DFT results

Within r2SCAN + spin-orbit coupling, monoclinic ordered MgHf0.5Zr0.5N2 (#10) is found to have a undoped Seebeck coefficient (best conducting, 900 K) of -444 μV/K, a undoped Seebeck coefficient (second, 900 K) of -442 μV/K and a undoped Seebeck coefficient (third, 900 K) of -327 μV/K.
B2 TiFe was studied in HSE06 + spin-orbit coupling, where its undoped Seebeck coefficient (300 K) equals 2 μV/K, its undoped Seebeck coefficient (600 K) equals 5 μV/K and its undoped Seebeck coefficient (900 K) equals 10 μV/K.
monoclinic IrSi3P3 (#4) was studied in r2SCAN + spin-orbit coupling, where its undoped Seebeck coefficient (best conducting, 900 K) equals -432 μV/K, its undoped Seebeck coefficient (second, 900 K) equals -327 μV/K and its undoped Seebeck coefficient (third, 900 K) equals -285 μV/K.
Within HSE06 + spin-orbit coupling, OsSbTe (P21/c) is found to have a undoped Seebeck coefficient (best conducting, 900 K) of -58 μV/K, a undoped Seebeck coefficient (second, 900 K) of 331 μV/K and a undoped Seebeck coefficient (third, 900 K) of 157 μV/K.